tetragonal AlInP2 (100) [zincblende (110)] with an orthorhombic CaCl2 (110) overlayer / r2SCAN+rVV10 with HSE06 band edges / barrier height for holes going from CaCl2 to AlInP2 -2.97 eV / barrier height for electrons going from AlInP2 to CaCl2 1.88 eV
CaScAgAu [F-43m] / r2SCAN / ε2^inter(3 eV) 4.2 / ε2^inter(5 eV) 6.9
K3Eu(PO4)2 [#11] / r2SCAN / Js 0.35 T
Sr2Pb7O16 [#148] / r2SCAN / conduction-band effective mass 0.16 m_0